Simulation summary

formula	space group	system	functional	remark	result
IrAl₃	No. 194	-	DFT (r2SCAN)	-	Fermi-level density of states 0.22 per eV per atom
CrV₂Te₆	No. 12	-	r2SCAN+rVV10	-	formation energy -0.41 eV/atom
Fe₄Ni₃Pt₄	No. 71	-	DFT (r2SCAN)	-	formation energy -0.22 eV/atom
Mn₅Cr₃O₁₆	No. 8	-	r2SCAN+U	-	stiffness coefficient c11 304 GPa; stiffness coefficient c12 98.8 GPa; stiffness coefficient c13 83.1 GPa; stiffness coefficient c22 301 GPa; stiffness coefficient c23 83.6 GPa; stiffness coefficient c33 209 GPa
Ni5MnSe8	F-43m	-	DFT (r2SCAN)	-	logarithmic derivative of the magnetic moment with respect to volume 1.83; bulk modulus B 77.9 GPa
Sc4Ni2InSi4	C2/m	-	DFT (r2SCAN)	-	stiffness coefficient c11 240 GPa; stiffness coefficient c12 68.7 GPa; stiffness coefficient c13 42.4 GPa; stiffness coefficient c22 194 GPa; stiffness coefficient c23 91.0 GPa; stiffness coefficient c33 217 GPa
TlPS₂Se₂	No. 1	-	r2SCAN+SOC	-	formation energy -0.24 eV/atom
ZnGaPS	No. 156	-	hybrid DFT (HSE06)	-	HSE06 minimum same-k energy spacing from the lowest conduction band to the next near the conduction band minimum (up to 5 eV) 0.31 eV
marcasite iron ditelluride	No. 58	fluorine atom occupying a tellurium lattice site, defect formation energy minimized over growth conditions	r2SCAN with HSE06 band edges	further charges may be stable	formation energy (charge +1, Fermi level at VBM) 2.80 eV; formation energy (charge 0, Fermi level at VBM) 2.57 eV; formation energy (charge -1, Fermi level at VBM) 3.15 eV; formation energy (charge -2, Fermi level at VBM) 3.72 eV
MnFe₂(PO₄)₃	No. 15	-	r2SCAN+U	-	main component Vzz of the EFG tensor at Mn 3.59 ×10²¹ V/m²; EFG asymmetry parameter η at the Mn site 0.83; magnitude of CQ(Mn) 28.6 MHz; highest nuclear quadrupole resonance frequency of manganese 7.78 MHz; main component Vzz of the EFG tensor at Fe 4.84 ×10²¹ V/m²; EFG asymmetry parameter η at the Fe site 0.70
Rb₂ReI₄Br₂	No. 12	-	r2SCAN+rVV10	-	me* at 4° from a 2.0 m0; electron effective mass at 4° from the normal to the ab plane 3.8 m0; conduction-band effective mass along b 5.9 m0
CuGeAsTe	No. 160	-	r2SCAN+rVV10	-	formation energy -0.04 eV/atom
NaNbOCl₄	No. 5	-	rVV10	-	crystal density 2.830 g/cc; avg. NN distance rNN 2.307 Å; a-axis length 12.48 Å; unit cell dimension b 3.961 Å; c-axis length 6.873 Å; lattice parameter β (conventional cell) 109.0 deg
ordered CaTe₀.₅Se₀.₅	No. 166	-	r2SCAN+rVV10	-	K0 47 GPa
Dy₂Fe₂Si₂C	No. 12	-	DFT (r2SCAN)	-	stiffness coefficient c11 220 GPa; stiffness coefficient c12 45.1 GPa; stiffness coefficient c13 37.3 GPa; stiffness coefficient c22 242 GPa; stiffness coefficient c23 88.5 GPa; stiffness coefficient c33 196 GPa
La4AgSiN	Cmcm	-	DFT (r2SCAN)	-	K0 63 GPa
yttrium molybdate	No. 113	-	DFT (r2SCAN)	-	main component Vzz of the EFG tensor at Y -5.50 ×10²¹ V/m²; EFG asymmetry parameter η at the Y site 0.05
YAgTeS	No. 166	-	r2SCAN+rVV10	-	u_rms of Ag along c at 298 K 0.129 Å; root mean square atomic displacement (Ag, ⊥ c, 298 K) 0.155 Å; u_rms of Y along c at 298 K 0.100 Å; root mean square atomic displacement (Y, ⊥ c, 298 K) 0.100 Å; u_rms of Te along c at 298 K 0.093 Å; root mean square atomic displacement (Te, ⊥ c, 298 K) 0.113 Å
MgSc₂F₈	No. 12	-	hybrid DFT (HSE06)	-	theoretical smallest direct band-gap energy Eg,dir 8.85 eV; bandgap calculated with spin–orbit coupling (SOC) 8.70 eV
Gd₄OsCl₄	No. 15	189Os Mössbauer effect	r2SCAN+rVV10	-	osmium isomer shift δIS (rel. to Ir-189 source) -1.69 mm/s
MgBi	C2/m	-	r2SCAN+rVV10	-	Fermi-level density of states 0.29 per eV per atom
Pm-3m MgAu(110) on P63/mmc Ho(10-11)	-	-	r2SCAN+rVV10	-	W_sep 2.40 J/m2; shortest interfacial contact distance 2.85 Å; work function difference (MgAu minus Ho) 0.89 eV
C₇H₄ONBr	No. 4	-	r2SCAN+rVV10	-	main component Vzz of the EFG tensor at O 16.0 ×10²¹ V/m²; EFG asymmetry parameter η at the O site 0.03; magnitude of CQ(O) 9.91 MHz; highest nuclear quadrupole resonance frequency of oxygen 2.97 MHz; main component Vzz of the EFG tensor at N 12.4 ×10²¹ V/m²; EFG asymmetry parameter η at the N site 0.48
ordered Rb₀.₅Na₀.₅Br	No. 166	-	DFT-PBEsol	-	static k value 6.2